Computed values

## Pd8AlGe2 [C2/m]
r²SCAN results
principal EFG component V$_{zz}$ at the Al site: 1.36 ×10²¹ V/m²
EFG asymmetry (Al): 0.71
absolute value of eQV_zz/h at the aluminum nucleus: 4.83 MHz
Al NQR frequency ν$_{NQR}$ (highest line): 1.34 MHz
principal EFG component V$_{zz}$ at the Ge site: 2.69 ×10²¹ V/m²
EFG asymmetry (Ge): 0.97

## La$_4$Zn [#139]
r²SCAN results
magnetization: 0.074 T
spin polarization at the Fermi level: 14 %

## Hf$_3$Se$_2$ [#139]
LDA results
D(E) averaged from about 0.4 eV below to about 0.4 eV above E$_F$: 0.405 states/eV per atom

## CsLiHgF$_6$ [#149], neutral F self-interstitial (F$_{\mathrm{i}}$), 27-atom supercell
r²SCAN results
remark: doubtful: the cells may differ in a second way, such as a distortion that only some of them made, so their differences needn't come from the stated change
D(E) averaged from about 0.4 eV below to about 0.4 eV above E$_F$: 0.412 states/eV per atom

## CaRh$_2$O$_4$ [#62]
r²SCAN results
magnetic moment per atom: 0.00 μB per atom

## Nb$_3$WFe$_8$ [#156]
r²SCAN + spin-orbit coupling results
orbital moment of W for c-axis magnetisation: -0.076 Bohr magnetons
orbital magnetic moment of tungsten with spins along the a axis: -0.076 Bohr magnetons

## WN(10$\bar{1}$0)/Ag$_2$SiS$_3$(001)
r²SCAN+rVV10 results
remark: this method failed a lab check: work of separation
work of separation: 0.450 J/m^2

## La$_2$HfO$_5$ [#15], p-type transport
r²SCAN + spin-orbit coupling results
thermoelectric power (TEP) at 300 K with doping of 1e+18 per cubic centimetre: 723 μV K⁻¹
thermoelectric power (TEP) at 300 K with doping of 1e+19 per cubic centimetre: 524 μV K⁻¹
thermoelectric power (TEP) at 300 K with doping of 1e+20 per cubic centimetre: 327 μV K⁻¹
thermoelectric power (TEP) at 300 K with doping of 1e+21 per cubic centimetre: 139 μV K⁻¹

## pyrite-type palladium dinitride
r²SCAN results
remark: may be too low, without LO-TO splitting
highest phonon frequency ω$_{max}$: 1508 cm⁻¹

## NdRuAsO [#129]
r²SCAN results
principal EFG component V$_{zz}$ at the Ru site: 4.27 ×10²¹ V/m²
EFG asymmetry (Ru): 0.00
absolute value of eQV_zz/h at the ruthenium nucleus: 47.5 MHz
Ru NQR frequency ν$_{NQR}$ (highest line): 14.2 MHz
principal EFG component V$_{zz}$ at the As site: -5.87 ×10²¹ V/m²
EFG asymmetry (As): 0.00

## KLiZnS$_2$ [#119]
DD-r²SCANH with spin-orbit coupling results
calculated band gap: 4.71 eV

## CaFeV(P$_2$O$_7$)$_2$ [#1]
r²SCAN+U results
effective DOS N$_v$ (T = 300 K): 7.3e+20 cm⁻³
energy separation to the next valence band of the same spin: 0.08 eV
energy spacing ΔE between the α- and β-spin valence-band tops: 1.34 eV